DFT results

Compound	Space group	System	Functional	Result
Mn<sub>2</sub>AlGe	I4mm	[110] axis strained uniaxially by +1%	PBEsol+DMFT	electronic heat capacity coefficient γ 11.200 mJ/(mol K²)
PaRu<sub>3</sub>H	Pm-3m	-	r²SCAN	energy above hull 0.0 meV/atom; cohesive energy 5.90 eV/atom; states at Fermi level 0.66 per eV per atom; unenhanced Sommerfeld coefficient 7.80 mJ/(mol K²); density 13.35 g/cm³; formation energy with spin-orbit coupling -0.405 eV/atom